Simulation summary

| formula | space group | method | result |
|---|---|---|---|
| Rh4Zr3Si4 | Immm | r2SCAN | unit-cell volume (22 atoms) 343.6 Å³ |
| ordered Sr0.5Ca0.5MoO3 | Pmc2_1 | r2SCAN | unit-cell volume (20 atoms) 245.4 Å³ |